Computed values

Hf2Zr2O (space group P4/mmm) / DFT (r2SCAN) / reflectivity at 450 nm 59 % / reflectivity at 550 nm 61 % / reflectivity at 633 nm 58 % / reflectivity at 650 nm 57 %
Pd2Au8In (space group C2/m) / DFT (r2SCAN) / reflectivity at 450 nm 52 % / reflectivity at 550 nm 59 % / reflectivity at 633 nm 64 % / reflectivity at 650 nm 65 %
V4Cr2Ga (space group R-3m) / DFT (r2SCAN) / reflectivity at 450 nm 55 % / reflectivity at 550 nm 55 % / reflectivity at 633 nm 54 % / reflectivity at 650 nm 53 %
La2Pt4AgGe3 (space group P-4m2) / DFT (r2SCAN) / reflectivity at 450 nm 45 % / reflectivity at 550 nm 44 % / reflectivity at 633 nm 49 % / reflectivity at 650 nm 50 %
La3Pd2Sn7 (space group Cmmm) / DFT (r2SCAN) / reflectivity at 450 nm 56 % / reflectivity at 550 nm 55 % / reflectivity at 633 nm 57 % / reflectivity at 650 nm 58 %
Mg2NiAu (space group P4/mmm) / DFT (r2SCAN) / reflectivity at 450 nm 69 % / reflectivity at 550 nm 64 % / reflectivity at 633 nm 67 % / reflectivity at 650 nm 67 %
NiSnS (space group P213) / DFT (r2SCAN) / reflectivity at 450 nm 48 % / reflectivity at 550 nm 47 % / reflectivity at 633 nm 49 % / reflectivity at 650 nm 50 %
TaV4W3 (space group Pmmm) / DFT (r2SCAN) / reflectivity at 450 nm 54 % / reflectivity at 550 nm 55 % / reflectivity at 633 nm 54 % / reflectivity at 650 nm 54 %
ZrPd7 (space group I4/mmm) / DFT (r2SCAN) / reflectivity at 450 nm 56 % / reflectivity at 550 nm 65 % / reflectivity at 633 nm 64 % / reflectivity at 650 nm 63 %
La2Ag4ZnGa3 (space group P-4m2) / DFT (r2SCAN) / reflectivity at 450 nm 46 % / reflectivity at 550 nm 59 % / reflectivity at 633 nm 62 % / reflectivity at 650 nm 63 %
Y2Pd2Ga (space group Immm) / DFT (r2SCAN) / reflectivity at 450 nm 37 % / reflectivity at 550 nm 55 % / reflectivity at 633 nm 62 % / reflectivity at 650 nm 62 %
Ca4Cu (space group C2/m) / DFT (r2SCAN) / reflectivity at 450 nm 60 % / reflectivity at 550 nm 74 % / reflectivity at 633 nm 78 % / reflectivity at 650 nm 78 %